When Au3 Ge1 Sr2 [Pmm2, orthorhombic] is calculated with r2SCAN meta-GGA, the elastic shear modulus is 24.5 GPa, the Young's modulus is 64.6 GPa, the negative ratio of transverse to axial strain is 0.32, the mass per unit volume is 9.27 g/cm3, the B is 52.2 GPa and the universal elastic anisotropy index is 0.68.